Calculated properties

Mg(CH2N5)2·4H2O [P-1, No. 2]; r2SCAN+rVV10; 2p-projected electron count per C site in the occupied bands 2.1; VBM-referenced center of mass of the occupied C 2p partial DOS -6.20 eV; 2p-projected electron count per O site in the occupied bands 5.1; VBM-referenced center of mass of the occupied O 2p partial DOS -4.34 eV; 2p-projected electron count per N site in the occupied bands 3.5; VBM-referenced center of mass of the occupied N 2p partial DOS -4.38 eV
Ni5Ga2Te4 (nickel gallium telluride) [P-3m1, No. 164]; r2SCAN+rVV10; 3d-projected electron count per Ni site in the occupied bands 8.9; band center ε_3d − EF of occupied Ni states -2.08 eV; 4s-projected electron count per Ga site in the occupied bands 1.4; band center ε_4s − EF of occupied Ga states -6.35 eV; 4p-projected electron count per Ga site in the occupied bands 2.2; 5s-projected electron count per Te site in the occupied bands 1.8
Ca2PtGa7 intermetallic [P-4m2, No. 115]; DFT (r2SCAN); 5d-projected electron count per Pt site in the occupied bands 9.1; band center ε_5d − EF of occupied Pt states -3.40 eV; 4s-projected electron count per Ga site in the occupied bands 1.1; band center ε_4s − EF of occupied Ga states -6.91 eV; 4p-projected electron count per Ga site in the occupied bands 2.4; band center ε_4p − EF of occupied Ga states -3.58 eV
La2Ir3Ge (lanthanum iridium germanide) [R-3m, No. 166]; DFT (r2SCAN); 4s-projected electron count per Ge site in the occupied bands 1.3; band center ε_4s − EF of occupied Ge states -9.59 eV; 4p-projected electron count per Ge site in the occupied bands 2.8; band center ε_4p − EF of occupied Ge states -3.98 eV